Calculated properties

crystal & space group & theory & volume of the unit cell (4 atoms) [Å³] \\
\hline
PdGe & P63/mmc & PET-OMAD-S (machine-learned potential) & 66.05 \\